crystal & symmetry & case & theory & remark & result \\
\hline
RbMnPaO5 & Cc & - & r²SCAN+U & - & conduction-band effective mass 4.80 mₑ \\
tetragonal Pt₇GaGe₂Bi₂ & I4/mmm, #139 & - & r2SCAN & - & 6p-projected local density of states at the Fermi level per eV per bismuth atom 0.49 \\
amorphous Al₀.₅₉Sr₀.₃₁Si₀.₁O₁.₄ & - & - & r²SCAN+rVV10 & a learned potential made the glass; this method failed its lab check; its conductivities tend to be low & κ_AF(300 K) 0.824 W m-1 K-1; D_th at 300 K 0.401 mm²/s \\
junction between In₀.₀₆₂₅Al₀.₈₇₅Ga₀.₀₆₂₅N and In₀.₁₈₇₅Al₀.₃₇₅Ga₀.₄₃₇₅N (substrate: GaN(0001)) & - & - & HSE06 + SOC & - & CBO (In₀.₁₈₇₅Al₀.₃₇₅Ga₀.₄₃₇₅N − In₀.₀₆₂₅Al₀.₈₇₅Ga₀.₀₆₂₅N) -0.980 eV; calculated band gap E_g of In₀.₀₆₂₅Al₀.₈₇₅Ga₀.₀₆₂₅N 4.608 eV; calculated band gap E_g of In₀.₁₈₇₅Al₀.₃₇₅Ga₀.₄₃₇₅N 3.201 eV \\
α-PbO2-type tin dioxide & - & Ru atom occupying a Sn lattice site (RuSn) & r²SCAN, against HSE06's band edges & - & donor ionization energy 0.62 eV; trap depth of the deepest defect level, relative to the nearest band edge 0.93 eV \\
tetragonal Y₄BiTe₃ & I4/mmm, #139 & - & r²SCAN+rVV10 & - & K_0 67 GPa \\
SrEr2S4 & Pnma & at 300 K & r2SCAN & - & v_median of heat carriers along the axis of smallest κ 1.6 km/s; median relaxation time of heat-carrying phonons along the lowest-κ direction 18 ps \\
orthorhombic Ag₂GeTe₂Se & Cmc2₁, #36 & holes & HSE06 + SOC & - & maximum power factor per unit relaxation time (PF/τ) at 300 K 10 ×10¹⁰ W/(m K² s); maximum power factor per unit relaxation time (PF/τ) at 600 K 21 ×10¹⁰ W/(m K² s); maximum power factor per unit relaxation time (PF/τ) at 900 K 29 ×10¹⁰ W/(m K² s) \\
monoclinic CuCPS & Cm, #8 & - & v2-sregTM & - & DOS within ~0.4 eV of E_F 0.131 states/eV per atom \\
Y2PdGa & Imma & - & r2SCAN & - & shear elastic modulus 31 GPa; Young's modulus (Y) 83 GPa \\
MgF2 & Pa-3 & electrons & r²SCAN + SOC & - & Seebeck coefficient α for a doping density of 1e+18/cm³ at 300 K -408 μV K⁻¹; Seebeck coefficient α for a doping density of 1e+19/cm³ at 300 K -217 μV K⁻¹; Seebeck coefficient α for a doping density of 1e+20/cm³ at 300 K -70 μV K⁻¹ \\
SrGe2O5 & P-1 & - & r2SCAN & - & phonon contribution to the Helmholtz free energy (T = 50 K) 72 meV/atom; phonon contribution to the Helmholtz free energy (T = 100 K) 70 meV/atom; phonon contribution to the Helmholtz free energy (T = 200 K) 62 meV/atom; phonon contribution to the Helmholtz free energy (T = 298 K) 47 meV/atom; phonon contribution to the Helmholtz free energy (T = 600 K) -34 meV/atom; phonon contribution to the Helmholtz free energy (T = 1000 K) -197 meV/atom \\